Simulation summary

compound	symmetry	method	result
CsRbSn<sub>2</sub>F<sub>6</sub>	Amm2	PET-MAD-S 1.6 (machine-learned potential)	volume of the conventional unit cell 447.3 Å³; number of atoms in the cell 20; volume per atom 22.37 Å³
argutite (GeO<sub>2</sub>)	-	rigid-ion Morse (force field)	volume of the conventional unit cell (Z = 2) 56.42 Å³
ScInN<sub>2</sub>	R-3m	LDA	volume of the conventional unit cell (hexagonal axes) 137.9 Å³; number of formula units Z 3
YNbS<sub>4</sub>	P2/c	PBEsol	volume of the conventional unit cell (12 atoms) 252.0 Å³
CsCl-type ScRh	-	r2SCAN	volume of the conventional unit cell 33.08 Å³; number of formula units Z 1; volume per atom 16.54 Å³
La<sub>2</sub>MnIr<sub>3</sub>P<sub>4</sub>	P-4m2	SCAN+rVV10	volume of the conventional unit cell 163.3 Å³; number of atoms in the cell 10
K<sub>2</sub>Zn<sub>3</sub>S<sub>4</sub>	P-4m2	r2SCAN	volume of the conventional unit cell (9 atoms) 196.7 Å³; volume per atom 21.86 Å³
Ge<sub>3</sub>N<sub>4</sub>	I-43d	PET-OMAD-S (machine-learned potential)	volume of the conventional unit cell 315.8 Å³; number of formula units Z 4